Calculated properties

r2SCAN+rVV10 run on AgCu2SbS4 in I-42m finished: unit cell volume (16 atoms) = 328.5 Å³, volume per atom = 20.53 Å³